Simulation summary

r²SCAN run on hexagonal Al3Gd2Ru (P63/mmc), 155Gd Mössbauer spectrum finished: δ(Gd) relative to the SmPd3 source = 0.26 mm/s, e²qQ for Gd = 4.02 mm/s, Vzz at the Gd nucleus = 9.13 ×10²¹ V/m², Gd quadrupolar asymmetry parameter ηQ = 0.00
r²SCAN run on GdZn3As3 (P63/mmc), 155Gd Mössbauer spectrum finished: δ(Gd) relative to the SmPd3 source = 0.57 mm/s, e²qQ for Gd = 1.86 mm/s, Vzz at the Gd nucleus = 4.23 ×10²¹ V/m², Gd quadrupolar asymmetry parameter ηQ = 0.03